Au5BiCu [P4/mmm, no. 123]; r2SCAN meta-GGA; colour parameter L*: 86; a*: -1; CIELAB b* (+ yellow, − blue): 6; chroma C*: 6
NiPd2Cu [Fm-3m], j: 0.3, double counting: fixed, bands: pbesol, kelvin: 600; PBEsol+DMFT at 600 K with J = 0.3 eV and a fixed double counting, paramagnetic; Eg (DMFT, paramagnetic): 0.0 eV; maximum persistent local moment μ_loc (one Cartesian component, paramagnetic DMFT): 0.83 Bohr magnetons; maximum DMFT instantaneous local moment √⟨m_z²⟩: 1.05 Bohr magnetons
Ca2Ga2O5 [Ima2, no. 46]; r2SCAN meta-GGA (remark: signs depend on the cell's orientation); bare electronic contribution to r33: -0.26 pm/V; bare electronic contribution to r13: 0.36 pm/V; bare electronic contribution to r51: 0.37 pm/V; bare electronic contribution to r23: 0.19 pm/V; bare electronic contribution to r42: 0.19 pm/V
K3SbS4 [Cmc21]; r²SCAN+rVV10; spontaneous polarization: 1.4 μC/cm2; upper limit of the energy barrier to polarisation reversal: 0.8 meV atom⁻¹; polar double-well depth (upper bound): 0.8 meV atom⁻¹; upper limit of the intrinsic coercive field: 5.7 MV/cm; energy difference ΔE (non-polar reference minus polar structure): 0.8 meV atom⁻¹
ScTeY [P4/nmm, no. 129]; HSE12; computed bandgap: 0.0 eV
GaRuY3 [Fmmm, no. 69]; r2SCAN meta-GGA; C44: 7.6 GPa; C55: 24.7 GPa; C66: 12.6 GPa
Fe3InSn2 [P6/mmm, no. 191], at p = 16 GPa; MACE-MPA-0 (machine-learned potential); volume: 16 A^3/atom
CoFe2Tc [Fm-3m, no. 225]; r2SCAN meta-GGA (remark: the magnetic order is undecided); largest local moment: 2.95 Bohr magnetons; μ0M: 0.00 T; magnitude of the spin polarisation of the Fermi-level density of states: 0.00 %; lowest energy among non-FM spin configurations, referenced to FM: -4 meV per magnetic atom
F3KSr [Pmmn, no. 59], vacant strontium site; r²SCAN with HSE06 band edges (remark: By its imaginary polar vibration the perfect crystal would distort at 0 K, and these numbers are for the undistorted form); number of singly occupied orbitals in the -1 charge state: 1; number of singly occupied orbitals in the -2 charge state: 0.00
Hf2Te (001) [C2/m] on BaMg2P2 (0001) [P-3m1]; r²SCAN+rVV10; shortest film–substrate distance: 2.64 angstrom; interface dipole potential: 0.42 eV
hexagonal perovskite RbMgH3 [P63/mmc]; r2SCAN meta-GGA; frequency of the strongest IR mode: 643 cm-1; intensity of the strongest IR band: 2413 km/mol; total IR intensity: 8699 km/mol; highest polar longitudinal optical phonon frequency: 1256 cm-1
C14H18N4O3 [P-1, no. 2]; r²SCAN+rVV10; computed direct band gap: 3.49 eV
AgBiZrS4 [Imma]; r2SCAN meta-GGA; CBM effective mass: 0.51 mₑ
Ag3InGa2Se6 [I-4]; r2SCAN meta-GGA; mass per unit volume: 5.62 g/cm3; signed distance to the hull of all other phases (positive above): 1 meV atom⁻¹; cohesive energy: 3.19 eV per atom
Ge3SSc5(10-10) [P6_3/mcm, no. 193], Ge-terminated, with Sc beneath; r2SCAN meta-GGA; workfunction: 4.7 eV
α-sodium antimony disulfide, antimony-site tellurium, in the growth regime where the defect forms most readily; r²SCAN with HSE06 band edges; E_form (EF at midgap): 0.20 eV
CuF6K2Pd [I4/mmm, no. 139]; r2SCAN meta-GGA; convex hull distance ΔE_hull: 7 meV atom⁻¹; cohesive energy: 3.74 eV per atom; mass per unit volume: 4.21 g/cm3
Cd3STe3Zn [Cm, no. 8]; GGA-PBEsol; hole conductivity effective mass (directional harmonic mean): 0.166 mₑ; GH: 16.98 GPa; E_Hill: 45.55 GPa; maximum zone-centre phonon frequency ω_max of the modelled cell: 278.1 cm-1; formation energy referenced to the I-42m phases of Zn4STe3 and Cd4STe3: 3.193 meV atom⁻¹; VRH Poisson's ratio: 0.341
glassy Si0.62Ca0.38O1.219N0.268; r²SCAN+rVV10 (remark: a learned potential made the glass; this method failed its lab check; its conductivities tend to be low); kAF (T = 600 K): 1.06 W/m-K
MoS2 (0001) [P6_3/mmc] on MgO2H2 (0001) [P-3m1]; r²SCAN+rVV10; work of separation W_sep: 0.318 J/m^2; shortest film–substrate distance: 2.79 angstrom; interface dipole potential: 0.405 eV
C18H24MgN2O10 [P-1, no. 2]; r²SCAN+rVV10; convex hull distance ΔE_hull: 116 meV atom⁻¹; cohesive energy: 4.85 eV per atom; mass per unit volume: 1.49 g/cm3
Rh (rhodium) [P6_3/mmc, no. 194], biaxially strained by +2% in the (0001) plane; MEAM (force field); E_strain: 19.06 meV atom⁻¹; avg. in-plane stress (+ = tension): 10.58 GPa
BaF2INa [P4mm, no. 99]; r²SCAN shifted to the HSE06 gap with spin–orbit coupling; long-wavelength limit of the optical refractive index n∞: 1.65; electronic part of the relative permittivity (εel): 2.74; real refractive index (589 nm): 1.68; long-wavelength birefringence: 0.033; Δn at 589 nm: 0.038; Abbe coefficient: 33
Ca2ZnAs2 [Cmc21]; r²SCAN shifted to the HSE06 gap; long-wavelength limit of the optical refractive index n∞: 3.00; electronic part of the relative permittivity (εel): 9.03; real refractive index (589 nm): 3.53; long-wavelength birefringence: 0.045; Δn at 589 nm: 0.135; direct optical absorption onset E_onset at 1 μm⁻¹: 1.77 eV
Mg2SnO4 (magnesium orthostannate) [Cmc2_1, no. 36]; r²SCAN0, of the electrons alone, at long wavelengths; Δn: 0.051; refr. index: 1.795
Ba2HfS2Se2 [I4/mmm, no. 139]; HSE06 with spin–orbit coupling; thermopower S (undoped, T = 600 K): -597 uV/K; thermopower S (undoped, T = 900 K): -475 uV/K
Ag5Ba2Zn4 [C2/m, no. 12]; r2SCAN meta-GGA; electric field gradient (EFG) Vzz at barium nuclei: 5.11 ×10²¹ V/m²; ηQ(Ba): 0.42; Ba quadrupolar coupling magnitude: 29.1 MHz; max. NQR freq. (Ba): 15.0 MHz
Ba6BiSi2 [Immm, no. 71]; r2SCAN meta-GGA; electron count per formula unit in the interstitial region: 0.36
AgGe2HfO7 [C2, no. 5]; r2SCAN meta-GGA; electron density-of-states effective mass: 7.0 mₑ; effective DOS Nc (T = 300 K): 4.7e+20 cm⁻³; CB1–CB2 separation within the CBM spin channel: 3.51 eV; effective mass (holes): 4.8 mₑ; mdh*: 4.8 mₑ; VB effective density of states at 300 K: 2.6e+20 cm⁻³
BeAs2 [P21/c]; r2SCAN meta-GGA; convex hull distance ΔE_hull: 0.0 meV atom⁻¹; cohesive energy: 3.42 eV per atom; mass per unit volume: 4.56 g/cm3
CSi5 [I-4m2, no. 119]; r2SCAN meta-GGA; enthalpy of formation: 0.2 eV per atom
AmIrIn [P-62m]; r2SCAN meta-GGA; (ρλ)_max (worst transport axis): 35.7 ×10⁻¹⁶ Ω m²